{"formula": "Ta4Co6RhCu", "sg": "No. 8", "xc": "SevenNet-l3i5 (machine-learned potential)", "volume of the unit cell (Z = 2) [Å³]": 317.1}
{"formula": "HfTi3N4", "sg": "No. 123", "xc": "PBEsol", "volume of the conventional unit cell [Å³]": 79.85, "number of formula units Z": 1, "volume per atom [Å³]": 9.981}
{"formula": "Cd5Zn2STe6", "sg": "No. 8", "xc": "r2SCAN", "unit cell volume [Å³]": 886.3, "number of atoms in the cell": 28}
{"formula": "Ni2PtSn4", "sg": "No. 166", "xc": "r2SCAN", "unit cell volume (hexagonal axes, 21 atoms) [Å³]": 401.3}
{"formula": "CsInTe2", "sg": "No. 15", "xc": "rev-vdW-DF2", "unit-cell volume [Å³]": 2769, "number of formula units Z": 16}
{"formula": "Rh5Si3", "sg": "No. 55", "xc": "PBEsol", "volume of the conventional unit cell [Å³]": 208.0, "number of formula units Z": 2}
{"formula": "HfCrP", "sg": "No. 189", "xc": "r2SCAN", "unit cell volume [Å³]": 127.1, "number of atoms in the cell": 9}
{"formula": "Ba2HgS5", "sg": "No. 62", "xc": "BLYP", "cell volume (Z = 4) [Å³]": 985.9, "volume per atom [Å³]": 30.81}